DFT results

Formula; Symmetry; Functional; Result
B₂F₄ (diboron tetrafluoride); P2₁/c; rev-vdW-DF2; unit cell volume (12 atoms) 163.7 Å³
AgCuPbY; F4̄3m; rSCAN; "unit cell volume 331.3 Å³; number of atoms in the cell 16"
ZrSnO4; Pmn21; r2SCAN; "unit cell volume (36 atoms) 450.4 Å³; volume per atom 12.51 Å³"
Ca₆Mg₂O; Fm3̄m; r2SCAN; cell volume V (Z = 4) 1074 Å³
HfIr6Ge6; P6/mmm; PBEsol; unit cell volume (13 atoms) 202.6 Å³
BaPd₃Sn; Imma; r2SCAN; "cell volume V (Z = 4) 481.0 Å³; volume per atom 24.05 Å³"
Sn2SiGe3; Cmc21; GFN1-xTB (tight binding); "cell volume 627.4 Å³; number of formula units Z 4; volume per atom 26.14 Å³"
NbPd₃Ta; Cmcm; HSE12s; unit cell volume (Z = 4) 315.6 Å³